Calculated properties

At the r2SCAN+rVV10 with HSE06 band edges level, YSi₂ (001) (I4₁/amd) on top of BaMg₂As₂ (101̄1) (P3̄m1) (remark: this method failed a lab check: a barrier's change between two metals on one substrate) shows an electron barrier height of 0.80 eV and a hole barrier height of 0.77 eV.
At the r2SCAN+rVV10 level, the (112) surface of V3SbO10 (space group P4/n) shows a γ_surf of 0.60 J/m2.
At the r2SCAN level, Na₃AmF₈ (space group I4/mmm) shows an elastic stiffness constant C11 of 102 GPa, an elastic stiffness constant C12 of 24.3 GPa, an elastic stiffness constant C13 of 24.4 GPa, an elastic stiffness constant C33 of 104 GPa, an elastic stiffness constant C44 of 16.4 GPa and an elastic stiffness constant C66 of 19.0 GPa.
According to r2SCAN, F on O's site next to Sn on Ga's site in InGaZnO4 (space group P2/m) (an ordered alloy) has a metastable charge-state transition level (0/+1) referenced to the VBM of 1.48 eV.
At the r2SCAN+rVV10 level, La₈Bi₅As (space group I4̄) shows a free-carrier plasma frequency of 1.44 eV, a root mean square (RMS) electron velocity on the Fermi surface of 1.67 ×10⁵ m/s, a ρ_0 × λ of 44.3 ×10⁻¹⁶ Ω m², a lowest Drude plasma frequency of 1.25 eV, a ħω_p (max) of 1.53 eV and a resistivity–mean free path product along the best axis of 39.4 ×10⁻¹⁶ Ω m².
At the r2SCAN+SOC level, conduction electrons in Ba₄Te₂SeS (space group P2/m) shows a 900 K Seebeck coefficient when doped to 1e+18 carriers per cubic centimeter of -641 μV K⁻¹, a 900 K Seebeck coefficient when doped to 1e+19 carriers per cubic centimeter of -443 μV K⁻¹, a 900 K Seebeck coefficient when doped to 1e+20 carriers per cubic centimeter of -250 μV K⁻¹ and a 900 K Seebeck coefficient when doped to 1e+21 carriers per cubic centimeter of -91 μV K⁻¹.
At the r2SCAN level, Mo₄Mn₃ (space group P6/mmm) shows a worst-axis ρ_0λ of 29.4 ×10⁻¹⁶ Ω m².
At the r2SCAN level, BaAl₂Ge (space group Amm2) shows a ΔE_f of -0.41 eV atom⁻¹.
At the PBEsol level, Mg4PtRh (space group Cmmm) shows a DOS near E_F (about ±0.2 eV) of 0.300 states/eV per atom.
At the r2SCAN with HSE06 band edges level, Te vacancy in CaTiTeO6 (space group P312) shows an unpaired electron count at charge +2 of 0.00, an unpaired electron count at charge 0 of 0.00, an unpaired electron count at charge -1 of 1, an unpaired electron count at charge -2 of 0.00, an unpaired electron count at charge -3 of 1 and an unpaired electron count at charge -4 of 0.00.
According to r2SCAN+rVV10, CuGaGe₂P₄ (space group I4̄2m) has an atomic volume of 19.2 Å³ per atom.
According to r2SCAN+SOC, InSbS (space group Cm) has a SOC-induced valence-band spin splitting of 8 meV and a conduction-band spin splitting Δ_c of 74 meV.
According to r2SCAN+rVV10, BaGe₃Se₄ (space group Pm) has an elastic stiffness constant C46 of 1.9 GPa.
According to r2SCAN, a neutral Y vacancy in Y2RuAu (space group P4/mmm) (Y-rich) has an energy of formation of 2.99 eV.
According to r2SCAN with HSE06's shift, non-crystalline Se₀.₄₅Ga₀.₂₈As₀.₂₂In₀.₀₅ (remark: a learned potential made the glass; this method failed a lab check: Tauc gap, between like materials) has a computed Tauc gap of 1.41 eV.
According to r2SCAN+rVV10, MgCdTe2 (space group R3m) has a specific heat c at room temperature of 0.244 J g⁻¹ K⁻¹.
At the r2SCAN+D4 level, a neutral Te vacancy defect in Ge₂Te₃ (space group P3̄1m) (Te-rich) shows an energy of formation of 0.86 eV.
According to r2SCAN+rVV10 with HSE06 band edges, F substituting for Se in ordered MgTe₀.₅Se₀.₅ (space group Cm) (site 2a at 0.93 0 0.29, in the growth that favours it most) has a charge-state +1 formation energy (E_F at the VB maximum) of -0.33 eV, a charge-state 0 formation energy (E_F at the VB maximum) of 1.87 eV and a charge-state -1 formation energy (E_F at the VB maximum) of 4.26 eV.
According to r2SCAN+rVV10, Sn₂H₃CPO₃Cl₂ (space group P1̄) has a number of 5s electrons per tin atom in filled states of 1.8, a mean energy of the filled tin 5s states measured from the valence band edge of -3.66 eV, a number of 5p electrons per tin atom in filled states of 1.1, a mean energy of the filled tin 5p states measured from the valence band edge of -2.84 eV, a number of 1s electrons per hydrogen atom in filled states of 0.6 and a mean energy of the filled hydrogen 1s states measured from the valence band edge of -4.81 eV.
According to PET-OMat-S (machine-learned potential), AgTi₄SnC₂ (space group P6̄m2) has a lowest optical-branch frequency at the BZ center (negative for an imaginary mode) of 65.33 cm^-1.
According to r2SCAN+rVV10, KBi (space group P2₁/c) has an electron density-of-states effective mass of 0.93 m0, a N_C (300 K) of 2.3e+19 cm^-3, an energy of the next conduction band above the lowest one of 0.01 eV, a hole eff. mass of 2.3 m0, a m_h* (DOS) of 3.8 m0 and a N_V (300 K) of 1.8e+20 cm^-3.
According to r2SCAN+rVV10, Sn (110) (I4₁/amd) with a HfH₂ (101) (I4/mmm) overlayer, fit 2 has a separation work of 1.62 J/m2, a minimum atom–atom distance between film and substrate of 2.43 Å and a ΔΦ (HfH₂ relative to Sn) of -0.773 eV.
At the r2SCAN level, TlIn₅S₇ (space group P2₁/m) shows an energy spacing of the two uppermost valence bands of 0.36 eV.
According to PBEsol, CoNi3Ge2 (space group P4mm) (+2.4% biaxial strain in the (001) plane, other dimensions held) has a DOS near E_F (about ±0.2 eV) of 0.748 states/eV per atom, a ΔE vs. the undeformed cell of 16.03 meV/atom and an average in-plane stress (tensile positive) of 8.576 GPa.
According to r2SCAN, V₂ZnSn₂ (space group Pm) has a highest magnetic moment on any atom of 1.68 μB, a magnetisation μ_0M of 0.00 T and an absolute spin polarisation at the Fermi level of 10 %.
At the HSE06+SOC level, conduction electrons in In₃AsTeSe₂ (space group Cm) shows a peak thermoelectric power factor per relaxation time at 600 K for a thermopower magnitude of 100 μV/K or more of 3.7 ×10¹⁰ W/(m K² s) and a peak thermoelectric power factor per relaxation time at 900 K for a thermopower magnitude of 100 μV/K or more of 7.9 ×10¹⁰ W/(m K² s).
At the r2SCAN+rVV10 level, Sb2Se3 (space group C2/m) shows a m_e* of 0.20 m0. Experimentally, Sb2Se3 (Pnma) has an electron mass of 2.2 m_e.
According to HSE06+SOC, electrons in SrZnO2 (space group Pna21) has a largest ratio of power factor to scattering time at room temperature of 2.5 ×10¹⁰ W/(m K² s), a largest ratio of power factor to scattering time at 600 K of 7.0 ×10¹⁰ W/(m K² s) and a largest ratio of power factor to scattering time at 900 K of 13 ×10¹⁰ W/(m K² s).
According to r2SCAN+rVV10 shifted to the HSE06 gap, RbPrTe₄ (space group P4/nbm) has a RI at 589 nm (polarization ⊥ c) of 4.62 and a refractive index for 589 nm light polarised parallel to the c-axis of 2.75.
At the r2SCAN level, Li₂UPuN₄ (space group I4̄m2) shows a net magnetic moment μ of 0.50 μ_B/atom.
At the r2SCAN level, ordered AgTe₀.₅S₁.₅ (space group Cc) shows an electric field gradient (EFG) V_zz at tellurium nuclei of -33.2 ×10²¹ V/m² and an EFG asymmetry (Te) of 0.12.
At the r2SCAN level, RbSb(SO4)2 (space group R32) shows an average volume of rubidium atoms by Bader partitioning of 26.5 Å³, an average volume of antimony atoms by Bader partitioning of 16.4 Å³, an average volume of sulfur atoms by Bader partitioning of 3.6 Å³ and an average volume of oxygen atoms by Bader partitioning of 16.5 Å³.